Computed values

r2SCAN+rVV10 gives Sr7Al2Se9 [P312] a unit cell volume of 554.9 Å³ and a number of atoms in the cell of 18.

B3PW91 gives LiSr2AuO4 [P4/mmm] a unit cell volume of 112.6 Å³ and a number of atoms in the cell of 8.

r2SCANh gives RuBe4Cd3Sn8P16 [P1] a unit cell volume of 700.5 Å³, a number of formula units Z of 1 and a volume per atom of 21.89 Å³.

vdW-DF3-opt1 gives WRh [Pmma] a unit cell volume of 58.34 Å³ and a number of formula units Z of 2.

r²SCAN gives Hf5NbN6 [P-3m1] a unit cell volume (Z = 1) of 136.4 Å³.

GFN1-xTB (tight binding) gives Ga3PAs2 [C2/m] a unit cell volume (12 atoms) of 230.1 Å³.

PET-OMAD-S (machine-learned potential) gives BST50 [Amm2] a unit cell volume (20 atoms) of 245.1 Å³ and a volume per atom of 12.26 Å³.

SevenNet-l3i5 (machine-learned potential) predicts that Zn4CdS4Te [I4/m] has a unit cell volume (20 atoms) of 384.1 Å³.

GGA-PBEsol predicts that Sc2RhNi [P4/mmm] has a unit cell volume (Z = 1) of 62.87 Å³.

HSE gives LuTa2Ru3 [P4/mmm] a unit cell volume of 98.87 Å³ and a number of atoms in the cell of 6.

GGA-PBE gives MgY4ScOs2 [R-3m] a unit cell volume (hexagonal axes, Z = 3) of 538.0 Å³.

r²SCAN predicts that Ba2LaAg2 [P21/m] has a unit cell volume of 2927 Å³ and a number of formula units Z of 16.

Stillinger-Weber (force field) predicts that Zn3CdS3Se [Cm] has a unit cell volume of 349.3 Å³ and a number of formula units Z of 2.

GGA-PBE gives Sc2Sb2SeTe5 [Pm] a unit cell volume of 316.5 Å³ and a number of formula units Z of 1.

LAK predicts that Li2CaP2 [I4/mmm] has a unit cell volume of 172.7 Å³, a number of atoms in the cell of 10 and a volume per atom of 17.27 Å³.

r2SCAN+rVV10+SOC gives MgAu2SiSe4 [Pmn21] a unit cell volume of 385.9 Å³, a number of atoms in the cell of 16 and a volume per atom of 24.12 Å³.

r²SCAN gives Si2O(PO4)2 [C2/m] a unit cell volume of 366.6 Å³ and a number of atoms in the cell of 26.

r2SCAN+rVV10 gives CsTa7Te4 [Cmmm] a unit cell volume of 1219 Å³ and a number of formula units Z of 4.

r²SCAN gives RbNa2BO3 [Pmmn] a unit cell volume of 264.5 Å³ and a number of atoms in the cell of 14.

vdW-DF-cx predicts that wurtzite beryllium telluride has a unit cell volume of 89.63 Å³ and a number of formula units Z of 2.

GGA-PBE predicts that distrontium iridium tetroxide [I4/mmm] has a unit cell volume (Z = 2) of 198.2 Å³ and a volume per atom of 14.16 Å³.

GGA-PBEsol predicts that Pb4SnS5 [R-3m] has a unit cell volume (hexagonal axes, Z = 3) of 758.5 Å³.

r2SCAN+rVV10 gives DySCl [P21/c] a unit cell volume (12 atoms) of 289.6 Å³ and a volume per atom of 24.13 Å³.

r2SCAN+rVV10 predicts that NaRu2As2 [I4/mmm] has a unit cell volume of 176.3 Å³, a number of formula units Z of 2 and a volume per atom of 17.63 Å³.

r²SCAN gives VRuCo2 [P4/mmm] a unit cell volume (Z = 1) of 46.09 Å³ and a volume per atom of 11.52 Å³.

r2SCAN+rVV10 gives Zn4TaNbN6 [C2] a unit cell volume (24 atoms) of 294.6 Å³.

SevenNet-0 (machine-learned potential) gives Ba2CuTeO6 [I4/mmm] a unit cell volume of 284.9 Å³ and a number of formula units Z of 2.

r²SCAN gives Si2BSb [I-42d] a unit cell volume of 295.7 Å³ and a number of atoms in the cell of 16.

r²SCAN predicts that Li2ZrV2O5 [P-1] has a unit cell volume (Z = 2) of 192.8 Å³.

MACE-MPA-0 (machine-learned potential) gives ZnGeTe [P3m1] a unit cell volume (3 atoms) of 71.02 Å³.

r2SCAN+rVV10 gives CaB2C2 [I4/mcm] a unit cell volume (20 atoms) of 209.2 Å³ and a volume per atom of 10.46 Å³.

MS2 predicts that Li2ZrF6 [P-31m] has a unit cell volume of 98.64 Å³ and a number of atoms in the cell of 9.